First-principles data

Formula; Symmetry; Method; Result
BiScS₃; P2₁/m; r²SCAN; "density 4.68 g/cm³; energy above competing phases 52 meV/atom; cohesive energy 4.28 eV/atom"
MgNi₃Sc₄; Im3̄m; r²SCAN; "density 4.643 g/cm³; mean distance to the nearest neighbour 2.806 Å; lattice constant a 6.479 Å; mean distance from Mg to its 8 nearest neighbours 2.806 Å; mean distance from Ni to its 8 nearest neighbours 2.806 Å"